C<sub>8</sub>H<sub>12</sub>HgN<sub>2</sub>S<sub>2</sub> in C2/c, No. 15 by r2SCAN+rVV10 → per-atom electron population of the occupied C(2p) states 2.8, centre of gravity of the occupied C 2p states with respect to the top of the valence band -5.33 eV, per-atom electron population of the occupied S(3p) states 4.5, centre of gravity of the occupied S 3p states with respect to the top of the valence band -2.10 eV
GaAg<sub>2</sub>Se<sub>2</sub>S in Cc, No. 9 by DFT-r2SCAN → average volume per atom 24 Å3/atom
SrAl in I4/mmm by rMGGAC → mean density of states in a window of roughly ±0.2 eV centred on E<sub>F</sub> 0.601 states/eV per atom
UO<sub>2</sub>(O<sub>2</sub>)·4H<sub>2</sub>O in C2/c, No. 15 by r2SCAN and r2SCAN+rVV10 → ion-clamped dielectric constant 2.82, ionic permittivity 2.73, real part of the refractive index 1.68, n<sub>max</sub> − n<sub>min</sub> 0.224, reflectance in the transparent region below the gap 0.064, electronic contribution to the polarizability 14.3 Å³ per formula unit; vs experiment: refractive index = 1.555 (studtite, at 589 nm, middle principal value)
WMoB in Fmmm by DFT-r2SCAN → electric field gradient V<sub>zz</sub> at B 1.19 ×10²¹ V/m², electric field gradient asymmetry η at the boron nucleus 0.09, modulus of the boron nuclear quadrupole coupling e²Qq/h 1.16 MHz, maximum boron nuclear quadrupole resonance (NQR) frequency 0.582 MHz
C<sub>18</sub>H<sub>12</sub>CuN<sub>2</sub>O<sub>2</sub> in P2<sub>1</sub>/c, No. 14 by r2SCAN+rVV10 → distance to the convex hull 205 meV per atom, E<sub>coh</sub> 5.40 eV atom⁻¹, density 1.79 g cm⁻³
Ca5Al4 in C2/m by DFT-r2SCAN → real part of the dielectric constant at a wavelength of 633 nm -6.1, imaginary part of the dielectric function at 633 nm 15
cesium sulfide (Cs<sub>2</sub>S) in P6<sub>3</sub>/mmc, No. 194 by r2SCAN+rVV10 → electron band mass 0.46 m₀
InRhLa<sub>2</sub> in Cmcm, No. 63 by DFT-r2SCAN → ħω_p (intraband, unscreened) 3.24 eV, lowest of the three principal unscreened plasma energies 1.88 eV, energy of the lowest plasmon mode 11.54 eV, α<sub>s</sub> (opaque sample) 46 %, T<sub>vis</sub> of a 10 nm film 30 %, hyperbolic window width 0.00 eV
Pb<sub>5</sub>S<sub>2</sub>Se<sub>2</sub>Te in R3m, No. 160 by r2SCAN+rVV10 → theoretical lowest direct bandgap 0.642 eV
La2Ru in P42/mnm by DFT-r2SCAN → shortest La–Ru distance 2.85 Å
Hf<sub>5</sub>Si<sub>3</sub> contact on GaAs(001) by r2SCAN with HSE06 band edges (remark: this method failed its lab check) → electron injection barrier 0.63 eV, hole injection barrier 0.60 eV
amorphous Si58H42 at 1.818 g/cm³ by r2SCAN with HSE06's shift (remark: a learned potential made the glass; this method failed a lab check: refractive index) → refractive index n at λ = 633 nm 3.011
Cs2 F6 Gd1 Rb1 in Fm-3m by DFT-HSE06 → theoretical smallest direct band-gap energy E<sub>g</sub>,dir 7.83 eV
CdCa<sub>3</sub>Te<sub>4</sub> (100) in P-43m, No. 215 by r2SCAN+rVV10 → surface energy γ 0.5 J/m2
V<sub>3</sub>Ti<sub>3</sub>Sb<sub>2</sub> in R32, No. 155 by DFT-r2SCAN → electric field gradient V<sub>zz</sub> at Ti -1.09 ×10²¹ V/m², electric field gradient asymmetry η at the titanium nucleus 0.04, modulus of the titanium nuclear quadrupole coupling e²Qq/h 6.53 MHz, maximum titanium nuclear quadrupole resonance (NQR) frequency 1.40 MHz, electric field gradient V<sub>zz</sub> at V -1.28 ×10²¹ V/m², electric field gradient asymmetry η at the vanadium nucleus 0.37